DFT results

r2SCAN+rVV10 run on C13H17FO3S (P21) finished: formation energy = -0.30 eV/atom